Computed values

- SrIn2I4 (space group C2/m): rVV10 cell volume V 592.7 Å³, number of formula units Z 2
- CuAgGaAlO$_{4}$ (space group I$\bar{4}$): HSE12 cell volume V 196.2 Å³, number of atoms in the cell 16
- Li$_{3}$Cu$_{5}$GaGe$_{3}$ (space group Imm2): DFT-r2SCAN cell volume V (Z = 2) 312.7 Å³, volume per atom 13.03 Å³
- RbPuTe$_{4}$ (space group P4/nbm): r2SCAN+rVV10 cell volume V 430.2 Å³, number of atoms in the cell 12
- Cu$_{3}$ZrTeI$_{5}$ (space group P3$_{1}$): r2SCAN+rVV10 cell volume V 933.9 Å³, number of atoms in the cell 30
- TlZn$_{3}$ (space group Immm): PET-MAD-S 1.6 (machine-learned potential) cell volume V 151.3 Å³, number of atoms in the cell 8
- Sc$_{2}$Ni$_{2}$Si (space group Immm): PET-OMat-S (machine-learned potential) cell volume V (Z = 2) 155.1 Å³, volume per atom 15.51 Å³
- LaY$_{2}$RhPd$_{2}$Sn$_{3}$ (space group Amm2): DFT-r2SCAN cell volume V 400.3 Å³, number of atoms in the cell 18